Calculations on trigonal CaPd2AgZn2 [P-3m1, no. 164] with DFT-PBEsol yield a lowest optical-branch frequency at the BZ center (negative for an imaginary mode) of 65.44 1/cm. Calculations on orthorhombic ordered AlAs0.5Sb0.5 [Pmm2, no. 25] with DFT-PBEsol yield a lowest optical-branch frequency at the BZ center (negative for an imaginary mode) of 50.79 1/cm. Calculations on NiInSn [Ima2] with DFT-r2SCAN yield a lowest optical-branch frequency at the BZ center (negative for an imaginary mode) of 90.07 1/cm. With MACE-MPA-0 (machine-learned potential), we obtain for rhombohedral BaHfS3 (barium hafnium sulfide) [R-3c, no. 167] a lowest optical-branch frequency at the BZ center (negative for an imaginary mode) of 18.38 1/cm.